DFT results

When InAu6Sr2 (space group Fm-3m) is calculated with MS2 (remark: doubtful), the DOS near EF (about ±0.2 eV) is 0.246 states/eV per atom.
When Ba2Au3In4Ga (space group P-4m2) (-1.5% biaxial strain in the (100) plane, other dimensions held) is calculated with r2SCAN-L, the DOS near EF (about ±0.2 eV) is 0.526 states/eV per atom.
When a (100) film of Sc5SbSe5 (about 12 Å thick (on the ordered crystal's own axes), with Al for the outermost Sc) is calculated with vdW-DF2, the DOS near EF (about ±0.2 eV) is 0.236 states/eV per atom.
We ran HSE06 on the (10-11) face of Ru5Cr8 (space group R-3m) (7.9 Å thick layer) and found that its DOS near EF (about ±0.2 eV) is 0.696 states/eV per atom.